Q: What does rev-vdW-DF2 give for rhombohedral PbSnS$_{2}$ [R-3m]?
A: The conventional cell volume (hexagonal axes, 12 atoms) is 306.2 Å³ and the volume per atom is 25.52 Å³.

Task: estimate the PET-MAD-S 1.6 (machine-learned potential) result for elpasolite Cs₂NaBiF₆.
Answer: unit cell volume 765.1 Å³, number of formula units Z 4 and volume per atom 19.13 Å³

Task: estimate the r2SCAN meta-GGA result for tetragonal CaAg$_{4}$Zn$_{8}$ [I4/mmm].
Answer: unit cell volume (26 atoms) 439.7 Å³

Task: estimate the DFT (PBEsol) result for rhombohedral Pb$_{2}$ZrNbO$_{6}$ [R3m].
Answer: cell volume (hexagonal axes, 30 atoms) 419.8 Å³

Q: What does PET-MAD-S 1.6+D3(BJ) (machine-learned potential) give for rhombohedral hafnium diselenide (HfSe$_{2}$) [R-3m]?
A: The conventional cell volume (hexagonal axes) is 228.9 Å³ and the number of atoms in the cell is 9.

Task: estimate the r2SCAN meta-GGA result for MnCo3 [P4/mmm].
Answer: unit-cell volume (4 atoms) 46.36 Å³ and volume per atom 11.59 Å³

Q: What does HSE06 hybrid DFT give for tetragonal CaO$_{3}$ [P-42$_{1}$m]?
A: The unit-cell volume (Z = 2) is 87.36 Å³.

Q: What does GFN1-xTB (tight binding) give for trigonal InGa$_{5}$P$_{5}$Sb [P3m1]?
A: The volume of the unit cell (Z = 1) is 285.1 Å³ and the volume per atom is 23.76 Å³.

Task: estimate the DFT (PBEsol) result for rhombohedral NaLi$_{2}$SbBr$_{6}$ [R-3].
Answer: volume of the unit cell (hexagonal axes, 30 atoms) 847.0 Å³ and volume per atom 28.23 Å³

Task: estimate the r2SCAN+U result for monoclinic CoFe$_{3}$O$_{6}$ [C2].
Answer: conventional cell volume 401.6 Å³ and number of formula units Z 4

Q: What does r2SCAN meta-GGA give for orthorhombic lithium aluminum selenide [Cmmm, No. 65]?
A: The volume of the conventional unit cell (Z = 4) is 392.3 Å³.

Task: estimate the r2SCAN meta-GGA result for monoclinic BaZrAs$_{2}$O$_{8}$ [C2/m].
Answer: volume of the conventional unit cell 384.9 Å³ and number of formula units Z 2

Task: estimate the r2SCAN meta-GGA result for PbLu2Se4 [Pnma].
Answer: unit cell volume 749.0 Å³ and number of formula units Z 4

Task: estimate the r2SCAN meta-GGA result for Zr3Ti2Cu3H [P63/mcm].
Answer: unit cell volume 274.9 Å³, number of formula units Z 2 and volume per atom 15.27 Å³

Q: What does r2SCAN meta-GGA give for tetragonal Sc$_{4}$Ru$_{8}$Ga$_{2}$AlIn [I4/mmm]?
A: The volume of the conventional unit cell is 488.0 Å³ and the number of formula units Z is 2.

Q: What does r2SCAN+rVV10 give for hexagonal ZrMoSe$_{4}$ [P-6m2]?
A: The unit cell volume is 137.9 Å³ and the number of formula units Z is 1.

Task: estimate the DFT (PBEsol) result for Mg2Cd3ZnS6 [P-4m2].
Answer: volume of the unit cell (12 atoms) 275.8 Å³

Task: estimate the PET-OMat-S (machine-learned potential) result for trigonal InGaAsSb [P3m1].
Answer: unit cell volume 120.8 Å³ and number of formula units Z 1

Q: What does r2SCAN meta-GGA give for Ta2Re [I4/mmm]?
A: The volume of the conventional unit cell (Z = 2) is 100.5 Å³.

Task: estimate the r2SCAN+rVV10 result for β-strontium cyanamide.
Answer: unit cell volume (hexagonal axes, 12 atoms) 203.6 Å³

Q: What does HISS give for LaZnAl2Si [Fmm2]?
A: The cell volume is 386.9 Å³ and the number of atoms in the cell is 20.

Task: estimate the DFT (PBEsol) result for monoclinic Ca$_{4}$I$_{5}$Br$_{3}$ [Cm].
Answer: volume of the conventional unit cell 891.4 Å³ and number of formula units Z 2

Task: estimate the DFT (PBEsol) result for LaCoH6 [R-3m].
Answer: unit-cell volume (hexagonal axes, Z = 3) 192.0 Å³

Task: estimate the optB86b-vdW result for Cr3SnGe2 [P6/mmm].
Answer: cell volume (Z = 1) 94.95 Å³ and volume per atom 15.83 Å³

Q: What does r2SCAN meta-GGA give for TbAu3In2 [P63/mmc]?
A: The unit cell volume (Z = 2) is 253.3 Å³ and the volume per atom is 21.11 Å³.

Task: estimate the PET-OMat-S (machine-learned potential) result for CsBe4P3 [P4/mmm].
Answer: unit cell volume (8 atoms) 137.5 Å³

Q: What does r2SCAN meta-GGA give for orthorhombic Fe$_{5}$Pt$_{6}$Ge [Immm]?
A: The unit cell volume (Z = 2) is 338.2 Å³.

Task: estimate the r2SCAN meta-GGA result for tetragonal Ba$_{3}$Lu$_{2}$O$_{7}$ [I4/mmm].
Answer: unit cell volume 400.5 Å³ and number of formula units Z 2

Task: estimate the r2SCAN meta-GGA result for monoclinic Ti$_{3}$Cu$_{2}$Al$_{4}$ [C2/m].
Answer: conventional cell volume (18 atoms) 269.8 Å³ and volume per atom 14.99 Å³

Q: What does r2SCAN meta-GGA give for orthorhombic VCoB$_{3}$ [Cmcm]?
A: The volume of the unit cell is 154.0 Å³ and the number of atoms in the cell is 20.

Task: estimate the DFT (PBE) result for ZnHgSeTe [R3m].
Answer: volume of the unit cell (hexagonal axes) 362.7 Å³ and number of atoms in the cell 12

Q: What does rSCAN give for monoclinic Y$_{2}$Ag$_{2}$TeS$_{3}$ [Cm]?
A: The conventional cell volume is 377.9 Å³ and the number of formula units Z is 2.